LuAsO3 (R3m)
functional: DFT-PBEsol
atomic volume: 16.4 Å3/atom

ordered In0.75Al0.25As0.75Sb0.25 (Pmm2), at 0.5 GPa
functional: DFT-HSE06
distance from arsenic to the furthest atom in its first coordination sphere: 2.666 Å
ΔV/V: -0.853 %

Zn2AuInSn2Te8 (P-4)
functional: DFT-r2SCAN
G-modulus: 16 GPa
E: 40 GPa

P-3m1 SnS2(0001)/P63/mmc MoSe2(0001) interface
functional: r²SCAN+rVV10
separation work: 0.261 J m⁻²
shortest interatomic distance across the interface: 3.51 Å
interfacial dipole: 0.289 eV